When RaYF5 (C2/c) is calculated with DFT-r2SCAN, the electron m* at 18° relative to [101̄] is 0.54 m0, the me* along b is 0.56 m0 and the electron m* at 2° relative to [101] is 0.62 m0.
When C₁₆H₁₇NO₄SZn (P2₁) is calculated with r2SCAN+rVV10, the electron effective mass at 2° from the a axis is 6.4 m0.
When BePo (P6₃mc) is calculated with r2SCAN+rVV10, the electron effective mass in the ab plane is 0.40 m0 and the electron m* (∥ c) is 0.26 m0.
When Sr₆SeS₅ (C2/m) is calculated with r2SCAN+rVV10, the me* along b is 0.42 m0 and the electron mass transverse to that direction is 0.41 m0.
We ran r2SCAN+rVV10 on Ba₂OSe (I4̄2d) and found that its electron effective mass in the ab plane is 0.37 m0 and its electron m* (∥ c) is 0.26 m0.
When BaPa(PO₄)₂ (C2/c) is calculated with DFT-r2SCAN, the me* along b is 49 m0.
We ran r2SCAN+rVV10 on KTl₂Sn₂Br₇ (Imm2) and found that its electron m* (∥ c) is 0.34 m0, its electron effective mass along the a axis is 1.2 m0 and its me* along b is 11 m0.
We ran r2SCAN+rVV10 on Rb₂VTe₃ (P1̄) and found that its electron m* at 14° relative to [11̄1̄] is 2.9 m0, its effective electron mass along a direction 26° from [010] is 3.6 m0 and its electron m* at 13° relative to [11̄1] is 30 m0.
We ran DFT-r2SCAN on K₃Lu(PO₄)₂ (P2₁/m) and found that its electron m* at 2° relative to [101] is 0.51 m0 and its electron mass transverse to that direction is 0.50 m0.
We ran r2SCAN+rVV10 on BaCd₂As₂S₆ (Cmce) and found that its me* along b is 0.30 m0, its electron effective mass along the a axis is 0.37 m0 and its electron m* (∥ c) is 0.72 m0.
We ran DFT-r2SCAN on Li₇NpSe₆ (R3) and found that its electron effective mass in the ab plane is 4.0 m0 and its electron m* (∥ c) is 13 m0.
We ran r2SCAN+rVV10 on Ca₃PbSe₄ (Cmmm) and found that its electron m* (∥ c) is 0.35 m0, its electron effective mass along the a axis is 0.37 m0 and its me* along b is 1.2 m0.
When K₂CdGeBr₆ (R3) is calculated with r2SCAN+rVV10, the electron effective mass in the ab plane is 0.38 m0 and the electron m* (∥ c) is 0.37 m0.
We ran r2SCAN+U on Sr6ScCr(BO3)6 (R-3) and found that its electron effective mass in the ab plane is 7.2 m0 and its electron m* (∥ c) is 10 m0.
When LiSn(PO₄)(OH) (P1̄) is calculated with DFT-r2SCAN, the electron m* at 27° relative to [111] is 0.66 m0, the electron m* at 20° relative to [11̄0] is 1.3 m0 and the electron m* at 9° relative to [101̄] is 1.8 m0.
When Rb₃I₂Cl (P3̄m1) is calculated with r2SCAN+rVV10, the electron effective mass in the ab plane is 0.39 m0 and the electron m* (∥ c) is 0.35 m0.
We ran DFT-r2SCAN on Be₂GeSiN₄ (I4̄) and found that its electron effective mass in the ab plane is 0.45 m0 and its electron m* (∥ c) is 0.31 m0.
We ran r2SCAN+rVV10 on MgF2·2H2O (C2/m) and found that its me* along b is 0.51 m0, its me* at 13° from the (100) plane normal is 0.52 m0 and its me* at 13° from c is 0.53 m0.
When RhTeBr (P3m1) is calculated with r2SCAN+rVV10, the electron effective mass in the ab plane is 0.97 m0 and the electron m* (∥ c) is 0.72 m0.
When C10H10Cl4MnN2 (C2/c) is calculated with r2SCAN+rVV10, the electron m* at 20° relative to [101̄] is 6.8 m0, the electron m* at 25° relative to [101] is 14 m0 and the me* along b is 15 m0.
When BaCa2Bi2 (P-3m1) is calculated with r2SCAN+rVV10, the electron effective mass in the ab plane is 0.45 m0 and the electron m* (∥ c) is 1.0 m0.
We ran r2SCAN+U on Ac₃Ga₂CrO₉ (P3̄m1) and found that its electron effective mass in the ab plane is 0.98 m0 and its electron m* (∥ c) is 1.0 m0.
We ran r2SCAN+U+rVV10 on Na3Tl3MnCl8 (R-3m) and found that its electron effective mass in the ab plane is 0.58 m0 and its electron m* (∥ c) is 0.76 m0.
We ran DFT-r2SCAN on NASICON-type RbZr₂(PO₄)₃ and found that its electron effective mass in the ab plane is 7.3 m0 and its electron m* (∥ c) is 4.1 m0.
We ran DFT-r2SCAN on tetragonal Ru₂Ge₃ and found that its electron effective mass in the ab plane is 1.6 m0 and its electron m* (∥ c) is 15 m0.
When SmTbCF₂ (P3m1) is calculated with DFT-r2SCAN, the electron effective mass in the ab plane is 0.48 m0 and the electron m* (∥ c) is 0.84 m0.
When LiPdGaF₆ (P3̄1c) is calculated with DFT-r2SCAN, the electron effective mass in the ab plane is 24 m0.
We ran DFT-r2SCAN on RbNaMgO₂ (C2/c) and found that its electron effective mass at 7° from the a axis is 0.35 m0, its me* (7° from c*) is 0.38 m0 and its me* along b is 0.40 m0.
When La6IrBr10 (P-1) is calculated with r2SCAN+rVV10, the me* at 12° from c is 3.1 m0, the electron m* at 18° relative to [11̄0] is 6.4 m0 and the electron effective mass at 19° from the normal to the ac plane is 12 m0.
We ran DFT-r2SCAN on BaAu(SeO3)2 (C2/c) and found that its me* along b is 1.6 m0 and its electron m* at 30° relative to [101̄] is 33 m0.
When Ba₂CaAs₂ (P2₁/c) is calculated with r2SCAN+rVV10, the electron m* at 11° relative to [101̄] is 0.58 m0, the me* along b is 2.2 m0 and the electron m* at 22° relative to [101] is 2.5 m0.
We ran r2SCAN+rVV10 on K₄Sr₂TiP₄ (Cc) and found that its electron effective mass perpendicular to the ab plane is 2.7 m0, its me* along b is 10 m0 and its electron effective mass along the a axis is 11 m0.